Task: estimate the r²SCAN+rVV10 result for BaSe2 (No. 152).
Answer: unit cell volume (Z = 3) 302.9 Å³

Q: What does DFT-r2SCAN give for CaIr2P2 (No. 154)?
A: The conventional cell volume (Z = 3) is 267.4 Å³ and the volume per atom is 17.83 Å³.

Q: What does r²SCAN+U give for Fe2O3 (C2/c)?
A: The volume of the unit cell (40 atoms) is 426.4 Å³.

Q: What does DFT-r2SCAN give for B2 YRh?
A: The conventional cell volume is 39.86 Å³, the number of formula units Z is 1 and the volume per atom is 19.93 Å³.